Within r²SCAN, Zr2NbCu (space group P4/mmm) is found to have a width of hyperbolic range of 0.00 eV and a mean interband ε2 from 800 to 2500 nm of 46. Within r²SCAN, W substituting for Ti in tetragonal BaTiO3 (space group P4mm) (1 in 8) (remark: doubtful: the moment doesn't fit the electron count, so bands are partly filled on this k-mesh) is found to have a theoretical widest gap near the Fermi level of 2.007 eV and a theoretical gap between filled and empty levels of 0.000 eV. As measured, undoped BaTiO3 (tetragonal, P4mm) has a band gap of 3.2 eV. Within r²SCAN, a (310)-oriented surface of MgCd<sub>4</sub>S<sub>5</sub> (space group I-4) is found to have a surface energy of 0.66 J/m². Within LAK, ZrGe (space group P63/mmc) (started as wurtzite) is found to have a theoretical band gap of 0.00 eV. In the lab, ZrGe (Pnma) shows a band gap of 0 eV (metallic, no gap).